{"formula": "hcp thallium", "xc": "DFT (r2SCAN)", "a [Å]": 3.573, "unit-cell parameter c [Å]": 5.473, "volumetric mass density [g/cm^3]": 11.22, "mean nearest-neighbour distance [Å]": 3.427, "d_min(Tl–first shell) [Å]": 3.427, "d_max from Tl to its first coordination shell [Å]": 3.573, "lab value": "a = 3.45, c = 5.51 Å (hcp, 298 K), density 11.85 g/cm³ (hcp, 298 K)"}